| Formula | Symmetry | Functional | Result |
|---|---|---|---|
| GaN | - | r2SCAN | unit cell volume 45.48 Å³; number of atoms in the cell 4 |
| orthorhombic Co$_{2}$Ge$_{3}$Pt$_{3}$ | Pbam | r2SCAN | unit cell volume 238.6 Å³; number of atoms in the cell 16 |
| tetragonal Ag$_{2}$AsS$_{4}$Zn | I-42m | PET-OMAD-S (machine-learned potential) | unit cell volume 343.8 Å³; number of formula units Z 2; volume per atom 21.49 Å³ |
| orthorhombic La$_{4}$LiNiO$_{8}$ | Cmmm | r²SCAN+U | unit cell volume (Z = 2) 363.2 Å³; volume per atom 12.97 Å³ |